1. Mg2CoCr3S8 (R-3m): r²SCAN maximum local spin magnetic moment μ_spin within a sphere 2.76 Bohr magnetons
2. rhombohedral Y6B (#166): r²SCAN ΔEf 0.0 eV per atom
3. monoclinic Co3Ca4O10 (#14): r²SCAN volume per atom 11 Å³/atom
4. tetragonal Pt4CdCa2Ge3 (#115): MACE-MPA-0 (machine-learned potential) bulk elastic modulus 87 GPa